## Al0.25Ga0.75P0.6875Sb0.3125/GaAs heterojunction, (001) orientation, at the in-plane lattice constant of GaAs
HSE06 + spin-orbit coupling results
conduction band step from Al0.25Ga0.75P0.6875Sb0.3125 to GaAs: -0.269 eV
valence band step from GaAs to Al0.25Ga0.75P0.6875Sb0.3125: 0.076 eV
computed E_g(Al0.25Ga0.75P0.6875Sb0.3125): 1.498 eV
computed E_g(GaAs): 1.304 eV

## K0.5Na0.5TaO3/KTaO3 heterojunction, (001) orientation, at the in-plane lattice constant of KTaO3
a dielectric-dependent hybrid + spin-orbit coupling results
remark: this method failed a lab check: barrier for electrons
conduction band step from K0.5Na0.5TaO3 to KTaO3: -0.109 eV

## CdS0.375Se0.5625Te0.0625/HgZnTe (Hg fraction 0.25) heterojunction, (001) orientation, at the in-plane lattice constant of ZnTe
HSE06 + spin-orbit coupling results
conduction band step from CdS0.375Se0.5625Te0.0625 to Hg0.25Zn0.75Te: 0.831 eV
valence band step from Hg0.25Zn0.75Te to CdS0.375Se0.5625Te0.0625: -0.980 eV
computed E_g(CdS0.375Se0.5625Te0.0625): 1.43 eV
computed E_g(Hg0.25Zn0.75Te): 1.28 eV

## In0.6875Al0.3125As0.875P0.125/InP heterojunction, (001) orientation, at the in-plane lattice constant of InP
HSE06 + spin-orbit coupling results
conduction band step from In0.6875Al0.3125As0.875P0.125 to InP: -0.013 eV
valence band step from InP to In0.6875Al0.3125As0.875P0.125: 0.285 eV
computed E_g(In0.6875Al0.3125As0.875P0.125): 1.113 eV
computed E_g(InP): 1.384 eV

## PbSnO3/Ba0.5Pb0.5TiO3 heterojunction, (001) orientation, at the in-plane lattice constant of PbSnO3
a dielectric-dependent hybrid + spin-orbit coupling results
remark: this method failed a lab check: barrier for electrons
conduction band step from PbSnO3 to Ba0.5Pb0.5TiO3: -0.309 eV

## Cd0.1875Mg0.8125S0.6875Se0.3125/GaAs on GaAs(110)
HSE06 + spin-orbit coupling results
remark: this method failed a lab check: barrier for electrons
conduction band step from Cd0.1875Mg0.8125S0.6875Se0.3125 to GaAs: -0.196 eV

## LaSc0.75In0.25O3/KTa0.25Nb0.75O3 heterojunction, (001) orientation, at the in-plane lattice constant of KTa0.25Nb0.75O3
a dielectric-dependent hybrid + spin-orbit coupling results
remark: this method failed a lab check: barrier for electrons
conduction band step from LaSc0.75In0.25O3 to KTa0.25Nb0.75O3: -3.416 eV

## GaAsP (P fraction 0.875)/In0.3125Al0.5625Ga0.125P heterojunction, (110) orientation, at the in-plane lattice constant of GaAs
HSE06 + spin-orbit coupling results
conduction band step from GaAs0.125P0.875 to In0.3125Al0.5625Ga0.125P: -0.0185 eV
valence band step from In0.3125Al0.5625Ga0.125P to GaAs0.125P0.875: 0.468 eV
computed E_g(GaAs0.125P0.875): 1.72 eV
computed E_g(In0.3125Al0.5625Ga0.125P): 2.17 eV